According to r2SCAN, Sr3MgGe2 (space group Ibam) has a heat capacity at constant volume (50 K) of 65.4 J/(mol K), a heat capacity at constant volume (100 K) of 114.0 J/(mol K), a heat capacity at constant volume (200 K) of 138.6 J/(mol K), a heat capacity at constant volume (298 K) of 144.6 J/(mol K), a heat capacity at constant volume (600 K) of 148.2 J/(mol K) and a heat capacity at constant volume (1000 K) of 149.4 J/(mol K).